DFT results

Q: What does r2SCAN give for a substitutional O impurity at the As site adjacent to a H interstitial defect in cubic gallium monoarsenide?
A: The metastable (2+/+) double donor level above the valence band is 0.27 eV and the metastable (+/0) donor level above the valence band is -0.08 eV.

Q: What does HSE06 give for a C-on-Si antisite adjacent to a substitutional F impurity at the C site in 4H-carborundum (space group P63mc, no. 186)?
A: The metastable (2-/3-) triple acceptor level above the valence band is 3.08 eV and the metastable (2-/3-) triple acceptor level below the conduction band is 0.06 eV.

Q: What does r2SCAN give for a substitutional Mg impurity at the Hf site adjacent to a substitutional Ti impurity at the Hf site in ferroelectric orthorhombic hafnium(IV) oxide?
A: The metastable (-/2-) double acceptor level above the valence band is 0.41 eV.

Q: What does r2SCAN give for a substitutional O impurity at the P site adjacent to a substitutional O impurity at the P site in 3C-gallium monophosphide (remark: the host may rearrange around O_P–O_P(0))?
A: The metastable (+/0) donor level above the valence band is 0.10 eV and the metastable (0/-) acceptor level above the valence band is 1.83 eV.

Task: estimate the r2SCAN result for F on O's site next to N on O's site in alpha-Al2O3 (space group R-3c).
Answer: metastable (-/2-) double acceptor level above the valence band 6.54 eV

Task: estimate the r2SCAN result for a substitutional F impurity at the O site adjacent to a Sc-site vacancy in C-type scandium sesquioxide.
Answer: metastable (0/-) acceptor level above the valence band 0.67 eV and metastable (-/2-) double acceptor level above the valence band 0.68 eV

Q: What does r2SCAN give for Ge on Si's site next to P on Si's site in beta-Si3N4 (space group P63/m)?
A: The metastable (+/0) donor level above the valence band is 3.89 eV, the metastable (0/-) acceptor level above the valence band is 2.68 eV and the metastable (-/2-) double acceptor level above the valence band is 4.65 eV.

Q: What does HSE06 give for a substitutional C impurity at the O site adjacent to a substitutional Ta impurity at the Zr site in monoclinic zirconium(IV) oxide (space group P21/c, no. 14)?
A: The metastable (0/-) acceptor level above the valence band is 2.56 eV and the metastable (0/-) acceptor level below the conduction band is 2.64 eV.

Task: estimate the r2SCAN result for C on O's site next to Hf on Ga's site in beta-Ga2O3 (space group C2/m) (remark: C_O–Hf_Ga(+5) may not be converged; the host may rearrange around C_O–Hf_Ga(+5)).
Answer: metastable (5+/4+) transition level above the valence band 0.92 eV

Q: What does r2SCAN give for a substitutional Al impurity at the Hf site adjacent to a substitutional La impurity at the Hf site in hafnium zirconate (HfZrO4) (space group Pc, no. 7) (an ordered alloy) (remark: the host may rearrange around Al_Hf–La_Hf(0))?
A: The metastable (0/-) acceptor level above the valence band is 0.92 eV.

Q: What does r2SCAN give for a substitutional Be impurity at the Al site adjacent to a substitutional Be impurity at the Al site in w-aluminium nitride?
A: The metastable (0/-) acceptor level above the valence band is 0.39 eV.

Q: What does HSE06 give for a N-site vacancy adjacent to a H interstitial defect in wurtzite gallium mononitride (space group P63mc, no. 186)?
A: The metastable (+/0) donor level above the valence band is 2.05 eV and the metastable (+/0) donor level below the conduction band is 1.14 eV.

Task: estimate the PBE0 result for a substitutional N impurity at the O site adjacent to a substitutional Si impurity at the La site in A-type lanthanum sesquioxide.
Answer: metastable (0/-) acceptor level above the valence band 5.17 eV and metastable (-/2-) double acceptor level above the valence band 5.11 eV